Crystal  Symmetry  Theory  Remark  Result
Gd₃ScN  Pm-3m  TM  another spin order may be lower  net magnetic moment 22.96 μB per formula unit
HfZrTaVTe₈  P2/m  PBE+D3(BJ)  another spin order may be lower  net magnetic moment 1.66 μB/formula unit
BaCr₂P₂O₁₀  Fddd  PBE+U  another spin order may be lower  net moment 4.00 μB/formula unit
RbSbO₃  Pn-3  r2SCAN+rVV10  -  net magnetic moment 0.00 μB per formula unit
K₂CuCl₄  P4/mmm  HSE  not the ground state  total spin moment per formula unit 1.00 μB
Zr₂Nb₂C₃  C2/m  r²SCAN  -  total spin moment per formula unit 0.00 μB
LaIrB  P4₂/mmc  r²SCAN  -  magnetic moment 0.00 μB/formula unit
CuSnO₂  Imma  PBE+D3(BJ)  not the ground state  net moment 0.70 μB/formula unit